{"compound": "tetragonal ZrVSb", "space_group": "No. 139", "method": "PBEsol", "C33 [GPa]": 237.1, "C44 [GPa]": 40.69, "polycrystalline Poisson's ratio ν (Hill average)": 0.336, "longitudinal acoustic velocity (polycrystalline average) [km s⁻¹]": 5.164, "transverse wave speed c_T in a polycrystalline solid [km s⁻¹]": 2.567, "θ_D^el [K]": 321.6}
{"compound": "RuO2 on AlN(10-10)", "method": "r2SCAN", "interface energy E_int [J/m^2]": -1.52}
{"compound": "hexagonal ZrNi3Si2", "space_group": "No. 191", "method": "PET-OMat-S (machine-learned potential)", "mean atomic volume [Å3/atom]": 13}
{"compound": "orthorhombic CaPdBi2", "space_group": "No. 63", "method": "r2SCAN+rVV10", "elastic constant C44 [GPa]": 4.8, "elastic constant C55 [GPa]": 16.4, "elastic constant C66 [GPa]": 23.0}